At the DFT (LDA) level, VMoN2 (P-3m1, trigonal) shows a cell volume V (4 atoms) of 35.92 Å³.
At the r2SCAN+rVV10 level, LiSnAs (R-3m, rhombohedral) shows a volume of the unit cell (hexagonal axes, 18 atoms) of 394.9 Å³ and a volume per atom of 21.94 Å³.
According to vdW-DF2, ordered Zr0.5Hf0.5O2 (I4_1/a, tetragonal) has a unit cell volume of 288.8 Å³, a number of atoms in the cell of 24 and a volume per atom of 12.04 Å³.
According to DFT-r2SCAN, Ca4PdAg (C2/c) has a volume of the unit cell of 727.0 Å³ and a number of atoms in the cell of 24.
At the DFT-PBE level, Sn8S2Se3Te3 (Pmm2) shows a volume of the unit cell of 475.0 Å³, a number of atoms in the cell of 16 and a volume per atom of 29.69 Å³.
At the DFT-PBE level, ZrS2 (Fm-3m, cubic) shows a volume of the conventional unit cell of 245.5 Å³, a number of formula units Z of 4 and a volume per atom of 20.46 Å³.
At the r2SCAN+rVV10 level, Ba6Bi2AsSe (P2_1/c, monoclinic) shows a volume of the unit cell (20 atoms) of 877.0 Å³.
According to SevenNet-0 (machine-learned potential), theta-Al2Cu has a unit cell volume of 177.3 Å³ and a number of formula units Z of 4.
According to DFT-r2SCAN, Ca4PtO6 (C2/m) has a unit cell volume (22 atoms) of 301.0 Å³ and a volume per atom of 13.68 Å³.
According to DFT-r2SCAN, ordered Mo0.5W0.5O3 (P4mm, tetragonal) has a cell volume (8 atoms) of 112.6 Å³.
At the DFT-r2SCAN level, Al3BN4 (Cm, monoclinic) shows a unit cell volume of 148.5 Å³ and a number of atoms in the cell of 16.
According to DFT-r2SCAN, ScFeGa5 (P4/mmm) has a cell volume (Z = 1) of 111.1 Å³ and a volume per atom of 15.87 Å³.
According to DFT-PBEsol, InSi2SbO8 (I-4m2) has a unit-cell volume (Z = 2) of 258.2 Å³.
According to DFT-r2SCAN, ScFeGa3 (Pm-3m, cubic) has a cell volume V of 233.4 Å³, a number of formula units Z of 3 and a volume per atom of 15.56 Å³.
According to DFT-r2SCAN, FeRuIr (P3m1) has a unit cell volume (Z = 1) of 40.20 Å³.
According to DFT-PBEsol, CoGe (P6_3/mmc, hexagonal) has a conventional cell volume of 53.09 Å³, a number of formula units Z of 2 and a volume per atom of 13.27 Å³.